First-principles data

We ran optB88-vdW on LaFeMoC2 (space group I-4m2, no. 119) (remark: doubtful: it includes the strain energy of another functional's geometry) and found that its enthalpy of mixing ΔH_mix from the I4/mmm end members LaFe2C2 and LaMo2C2 is 26.18 meV per atom.